According to r²SCAN + SOC, intermetallic Sc₃FeGa₅ (Amm2) has a μ₀M_spin of 0.13 T. According to r²SCAN + SOC, BaCd2Ge2 (I4/mmm) (remark: The undoped crystal's own electrons and holes change the coefficient by 10 μV/K or more up to 10²¹ per cm³ at 300 K, up to 10²¹ at 600 K and up to 10²¹ at 900 K, and the second set's often at heavier doping and lower temperature too. Those values, of which some even have their sign reversed, hang on the overlap, and on giving electrons and holes the same relaxation time. r2SCAN can close a real gap) has an undoped Seebeck coefficient at room temperature in the density-of-states scattering model of 14 μV/K, an undoped Seebeck coefficient at 600 K in the density-of-states scattering model of 24 μV/K and an undoped Seebeck coefficient at 900 K in the density-of-states scattering model of 26 μV/K. According to r²SCAN shifted to the HSE06 gap, xenotime holmium orthophosphate has a static refractive index n(0) of 1.73, a high-frequency dielectric constant of 3.00, an index of refraction n for 589 nm light of 1.75, a birefringence in the long-wavelength limit of 0.071, a birefringence at 589 nm of 0.073 and an Abbe number V_d of 75. At the HSE06 level, ordered Rb₂Sn₀.₅Si₀.₅S₃ (Cm) shows a computed smallest direct band-gap energy E_g,dir of 3.46 eV, a computed E_g (with SOC) of 3.46 eV and a computed smallest same-k valence-to-conduction gap with SOC of 3.46 eV. At the PBEsol level, potassium strontium bismuth oxide (KSr₂BiO₅) (Immm) shows a m_e* of 0.55 m₀. At the r2SCAN level, intermetallic Y₂Ni₂Ag (P4/mbm) shows a spectral width of the hyperbolic regime of 0.00 eV and an average interband contribution to Im(ε) in the 800–2500 nm range of 40. According to r2SCAN, intermetallic ScZrRu₂ (Fm3̄m) has a ρ(300 K) of 4.3 micro-ohm cm. According to r2SCAN, SrScO(AsO₄) (C2/c) has an enthalpy of formation of -2.76 eV/atom. According to r2SCAN, magnesium manganese ruthenium carbide (MgMn₂RuC) (P4/mmm) has an electron occupation of the 3d subshell per manganese atom of 5.6, an occupied Mn 3d band centre relative to E_F of -2.89 eV, an electron occupation of the 4d subshell per ruthenium atom of 7.4, an occupied Ru 4d band centre relative to E_F of -2.57 eV, an electron occupation of the 2p subshell per carbon atom of 3.5 and an occupied C 2p band centre relative to E_F of -5.05 eV. According to r²SCAN with HSE06 band edges, N on O's site in Sc11Nb3O24 (P1) (site 1a at 0.59 0.66 0.62) has a number of unpaired electrons per defect of charge +3 of 0.00, a number of unpaired electrons per defect of charge +2 of 1, a number of unpaired electrons per defect of charge +1 of 0.00 and a number of unpaired electrons per defect of charge -1 of 0.00. At the r²SCAN+rVV10 level, europium thorium telluride (EuThTe₆) (Amm2) shows a net magnetization of 0.82 μ_B/atom. At the r2SCAN level, intermetallic ZrFe₄Pt (F4̄3m) shows an imaginary part of the interband dielectric function at 0.5 eV of 54, an imaginary part of the interband dielectric function at 0.75 eV of 53, an imaginary part of the interband dielectric function at 1 eV of 57, an imaginary part of the interband dielectric function at 1.25 eV of 42, an imaginary part of the interband dielectric function at 1.5 eV of 39 and an imaginary part of the interband dielectric function at 2 eV of 29. At the DD-r²SCANH level, Cs₂OsO₂F₄ (C2/m) (+2.4% [001] uniaxial strain) shows a computed band-gap energy of 5.65 eV. According to HSE06, C₈H₁₂MgN₂O₈ (P2₁/c) has a computed smallest direct band-gap energy E_g,dir of 5.74 eV and a computed E_g (with SOC) of 5.71 eV. At the r²SCAN+U and HSE06 level, CoMn2SiO4 (Cm) shows a high-frequency dielectric constant of 5.01, a lattice contribution to the permittivity ε_latt of 6.04, a refractive index n of 2.24, a Δn of 0.170, a below-gap reflectance of 0.146 and a high-frequency polarizability α_∞ of 13.3 Å³ per formula unit. According to r²SCAN+rVV10, a disordered solid solution of MoSSe (R3m) has a mixing energy of 2.0 meV atom⁻¹, an enthalpic interaction parameter of 0.012 eV per shared site, a mass density of 5.90 g cm⁻³ and a relative volume of mixing ΔV_mix/V_Vegard of 0.7 %. At the r²SCAN with HSE06 band edges level, nickel incorporated on the zinc sublattice in calcium zinc oxide (Ca₅ZnO₆) (C2/m) shows a zero-phonon line (ZPL) for electron capture at q = +1 of 3.93 eV, a relaxation energy for electron capture in charge state +1 of 1.56 eV, a ⟨ħω⟩ (e⁻ capture, initial q = +1) of 53 meV, a lower-bound estimate of the Huang–Rhys parameter S for electron trapping in charge state +1 of 29.3, a classical barrier height E_b for radiationless electron capture at defect charge +1 of 0.90 eV and a peak photon energy emitted if electron capture by the +1 charge state is radiative of 2.37 eV. At the HSE06 level, an interstitial hydrogen atom in rutile magnesium fluoride (P4₂/mnm) shows a charge-state transition level (+/-) referenced to the VBM of 6.76 eV and a charge-state transition level (+/-) under the CBM of 2.72 eV. According to r²SCAN+U+rVV10, thallium copper osmium chloride (TlCu₂OsCl₈) (P1̄) has an average Bader volume of Tl of 31.3 Å³, an average Bader volume of Cu of 13.5 Å³, an average Bader volume of Os of 13.5 Å³ and an average Bader volume of Cl of 27.0 Å³. At the r2SCAN level, the (1 0 0) facet of lanthanum rhodium germanide (LaRhGe) (I4₁md) (8.7-Å-thick slab) shows a mean density of states in a window of roughly ±0.2 eV centred on E_F of 0.621 states/eV per atom. At the r2SCAN level, intermetallic Mg₅AgSn₄ (P4/mmm) shows an optical dielectric constant (real part, 633 nm) of -23 and a dielectric loss factor ε″ at 633 nm wavelength of 16. According to r2SCAN, LuSeF (P4/nmm) has an average ε_∞ of 6.224 and a n_∞ (orientational average) of 2.495. At the r2SCAN level, largely disordered BaW on amorphous ZrO2 with 4.5 O/nm² between them (remark: a learned potential made the glass; this method failed its lab check) shows a Φ_m,eff of 3.292 eV. At the HSE06 level, sodium dysprosium sulfide (NaDyS₂) (R3̄m) shows a net magnetization of 1.25 μ_B/atom. According to r2SCAN, Rb₃B₆O₁₀Cl (R3m) has a density of states effective mass for electrons of 0.50 m₀, a conduction band effective density of states N_c at room temperature of 9e+18 cm⁻³, an energy separation to the next conduction band of 1.21 eV, a hole effective mass m_h* of 11 m₀, a hole DOS mass m_dh of 19 m₀ and an effective density of states in the valence band at room temperature of 2.1e+21 cm⁻³. At the r²SCAN+U and HSE06 level, helvine (Be₃Mn₄Si₃O₁₂S) shows an ε(0) of 6.6. According to r²SCAN+rVV10, MnGa₂TeSe₃ (P1) (600 K) has a κ_ph ∥ a of 2.2 W/mK, a b-axis lattice thermal conductivity of 2.3 W/mK and a phonon thermal conductivity parallel to c of 3.0 W/mK. According to r²SCAN+rVV10, potassium magnesium plutonium bromide (KMgPuBr₆) (P3̄1c) has an E(VB) − E(VB−1) in the spin channel of the valence-band maximum of 0.00 eV and an energy distance to the opposite-spin VBM of 1.77 eV. At the HSE12s level, LaAg2Ga2 (I4/mmm) shows a lowest zone-center optical phonon frequency (negative if imaginary) of 56.35 cm⁻¹. At the r2SCAN level, calcium gold silicide (CaAu₂Si) (Cmcm) shows a ρλ figure of merit along the worst transport axis of 14.7 ×10⁻¹⁶ Ω m². According to rVV10, an isolated sheet of CrPS₃Te (C2/m) (1-layer) (remark: doubtful) has a direction-averaged hole mass m_h (harmonic mean) of 3.135 m₀. According to r²SCAN+U, magnesium titanium oxide (MgTi₂₃O₄₀) (Cm) has an energy above the convex hull of 0.0 meV atom⁻¹ and a mass density of 3.87 g cm⁻³.